First-principles data

r²SCAN+rVV10 predicts that ZnMn4S5 in R3m has a mass density of 3.57 g cm⁻³, an energy relative to competing phases of 10 meV/atom and a cohesive energy per atom of 4.16 eV per atom.
r2SCAN predicts that RbSbF6 in R-3 has a mass density of 4.14 g cm⁻³, an energy relative to competing phases of -272 meV/atom and a cohesive energy per atom of 3.86 eV per atom.
r2SCAN gives rock-salt YN a mass density of 5.82 g cm⁻³, an energy relative to competing phases of -334 meV/atom and a cohesive energy per atom of 6.41 eV per atom. In experiments on it, the density is 5.9 g/cm³ (cubic, theoretical density) and the cohesive energy is 1197 kJ/mol (heats of formation).
r²SCAN+rVV10 predicts that gamma-NH4Br has a mass density of 2.52 g cm⁻³, an energy relative to competing phases of -97 meV/atom and a cohesive energy per atom of 3.20 eV per atom. In experiments on NH4Br (solid, Pm-3m), the density is 2.46 g/cm³.
r2SCAN predicts that Zr2Al3 in Fdd2 has a mass density of 4.70 g cm⁻³, an energy relative to competing phases of 8 meV/atom, a cohesive energy per atom of 5.00 eV per atom and a DOS at the Fermi level of 0.49 per eV per atom. In experiments on Zr2Al3 (Fdd2), the density is 4.7 g/cm³ (X-ray density).
r2SCAN gives hexagonal BiPO4 in P3_121 a mass density of 5.51 g cm⁻³, an energy relative to competing phases of 10 meV/atom and a cohesive energy per atom of 4.92 eV per atom. Experiment gives it a density of 5.534 g/cm³ (ximengite, X-ray).
r2SCAN predicts that YBO3 in C222_1 has a mass density of 5.08 g cm⁻³, an energy relative to competing phases of 144 meV/atom and a cohesive energy per atom of 7.00 eV per atom.
r2SCAN gives Li2MgGeS4 in Pc a mass density of 2.37 g cm⁻³, an energy relative to competing phases of -15 meV/atom and a cohesive energy per atom of 3.78 eV per atom.
r²SCAN+U+rVV10 predicts that CaIrO3-type Mn2O3 has a mass density of 5.57 g cm⁻³ and an energy relative to competing phases of 82 meV/atom. When Mn2O3 (bixbyite, Ia-3) is measured, the density is 5.02 g/cm³.
r²SCAN+rVV10 predicts that Pb(BF4)2 in C2 has a mass density of 4.22 g cm⁻³ and a cohesive energy per atom of 5.06 eV per atom.
PBEsol predicts that KBa2Cu3P3 in P-6m2 has a mass density of 4.92 g cm⁻³ and a DOS at the Fermi level of 0.22 per eV per atom.
r2SCAN predicts that La2Pd3Ge5 in Ibam has a mass density of 8.15 g cm⁻³, an energy relative to competing phases of -24 meV/atom, a cohesive energy per atom of 4.78 eV per atom and a DOS at the Fermi level of 0.36 per eV per atom.
r2SCAN predicts that Li2FeO3 in Cmc2_1 has a mass density of 3.12 g cm⁻³ and a cohesive energy per atom of 4.50 eV per atom.
PBE gives NdFe4P12 in Im-3 a mass density of 5.15 g cm⁻³, an energy relative to competing phases of -10 meV/atom and a DOS at the Fermi level of 0.39 per eV per atom.
r²SCAN+D4 predicts that BiCl in C2/m has a mass density of 6.38 g cm⁻³ and an energy relative to competing phases of 27 meV/atom.
PBEsol predicts that Na3LiBr4 in Pm-3m has a mass density of 3.317 g cm⁻³, an average distance from each atom to its closest neighbor of 2.914 Å, a lattice constant a of 5.828 Å, an average bond length from Na to its 6 closest atoms of 2.914 Å and an average bond length from Li to its 6 closest atoms of 2.914 Å.
r2SCAN gives B2O3 in C2 a mass density of 2.39 g cm⁻³, an energy relative to competing phases of 21 meV/atom and a cohesive energy per atom of 6.70 eV per atom. In experiments on B2O3 (amorphous, vitreous), the density is 1.844 g/cm³ (298 K). In experiments on B2O3 (phase not stated), the cohesive energy is 754.43 kcal/mol (single crystal, atomization enthalpy at 298.15 K).
r2SCAN gives LuOCl in R-3m a mass density of 6.60 g cm⁻³, an energy relative to competing phases of -97 meV/atom and a cohesive energy per atom of 6.17 eV per atom.
r2SCAN predicts that VRuAs in P-62m has a mass density of 8.59 g cm⁻³, an energy relative to competing phases of 30 meV/atom, a cohesive energy per atom of 5.05 eV per atom and a DOS at the Fermi level of 0.56 per eV per atom.
r²SCAN+rVV10 gives PbGa2SiS6 in P1 a mass density of 4.13 g cm⁻³, an energy relative to competing phases of 19 meV/atom and a cohesive energy per atom of 4.02 eV per atom.
r2SCAN gives Lu2YPt2 in P4_2/mnm a mass density of 12.16 g cm⁻³, an energy relative to competing phases of 38 meV/atom, a cohesive energy per atom of 5.98 eV per atom and a DOS at the Fermi level of 0.46 per eV per atom.
r2SCAN gives CsLaCo2O6 in Fm-3m a mass density of 6.82 g cm⁻³, an energy relative to competing phases of 356 meV/atom, a cohesive energy per atom of 4.70 eV per atom and a DOS at the Fermi level of 0.49 per eV per atom.
PBE gives AgAuF4 in I4/mcm a mass density of 6.62 g cm⁻³, an energy relative to competing phases of -61 meV/atom and a cohesive energy per atom of 2.82 eV per atom.
r2SCAN predicts that Pb2TeO6 in P312 has a mass density of 7.65 g cm⁻³ and a cohesive energy per atom of 3.90 eV per atom.